First-principles data

We ran r²SCAN+SOC on AlAgLa4 (P4/mmm, no. 123) and found that its cell volume V is 182.1 Å³, its number of atoms in the cell is 6 and its volume per atom is 30.35 Å³.

We ran r2SCAN on PdBa2Ge3 (Fmmm, no. 69) and found that its cell volume V (Z = 8) is 1305 Å³ and its volume per atom is 27.19 Å³.

When InGa3N3As (Cm) is calculated with r²SCAN+D3(BJ), the cell volume V is 232.5 Å³ and the number of atoms in the cell is 16.

When CaLaGeSn (Amm2) is calculated with PET-MAD-S 1.6 (machine-learned potential), the cell volume V is 230.0 Å³ and the number of formula units Z is 2.

When Tl3POS3 (P63, no. 173) is calculated with r²SCAN+rVV10, the cell volume V is 422.4 Å³ and the number of formula units Z is 2.

We ran LDA on w-AlN and found that its cell volume V is 41.12 Å³ and its number of formula units Z is 2.

When BaSrTiF6 (Imm2) is calculated with r²SCAN+U, the cell volume V is 281.2 Å³ and the number of formula units Z is 2.

We ran PET-OMAD-S+D3(BJ) (machine-learned potential) on ordered Mg0.125Hg0.25Zn0.625Te (P3m1, no. 156) and found that its cell volume V (16 atoms) is 465.7 Å³ and its volume per atom is 29.11 Å³.

We ran HSE06 on Mg2SiO4 (Pbam, no. 55) and found that its cell volume V is 122.5 Å³ and its number of atoms in the cell is 14.

We ran HSEsol on CuMgAs (P4/nmm, no. 129) and found that its cell volume V is 96.90 Å³ and its number of atoms in the cell is 6.

We ran r²SCAN+D3(BJ) on BiCa2SbSe4F2 (Imma, no. 74) and found that its cell volume V (40 atoms) is 918.0 Å³.

When BaRu3Sn6 (Cmcm) is calculated with r2SCAN, the cell volume V (Z = 4) is 957.2 Å³.

When Co2IrRu3Nb2 (Pmm2, no. 25) is calculated with r2SCAN, the cell volume V is 109.7 Å³ and the number of formula units Z is 1.

When V3MnSe8 (P63mc, no. 186) is calculated with r2SCAN, the cell volume V (Z = 2) is 513.8 Å³ and the volume per atom is 21.41 Å³.

When MoFeSr2O6 (I4/m, no. 87) is calculated with PBEsol, the cell volume V is 242.3 Å³ and the number of formula units Z is 2.

When AlCuSSe (I212121, no. 24) is calculated with HSE06, the cell volume V (Z = 4) is 322.7 Å³ and the volume per atom is 20.17 Å³.